First-principles data

| crystal | symmetry | functional | avg. distance from Zn to its 4 NNs [Å] |
|---|---|---|---|
| Mg4ZnCdSe6 | P1 | DFT (PBEsol) | 2.462 |